Computed values

Mg4SnN4 (space group No. 215)
functional: PBEsol
volume of the conventional unit cell: 117.7 Å³
number of atoms in the cell: 9
volume per atom: 13.08 Å³

ScTi2CuB5 (space group Cmcm)
functional: r²SCAN
volume of the conventional unit cell (36 atoms): 351.4 Å³

rock-salt LiBr (space group Fm-3m)
functional: r²SCAN
volume of the conventional unit cell: 165.9 Å³
number of formula units Z: 4

β-YbAlB4
functional: r²SCAN
volume of the conventional unit cell (24 atoms): 237.6 Å³
volume per atom: 9.900 Å³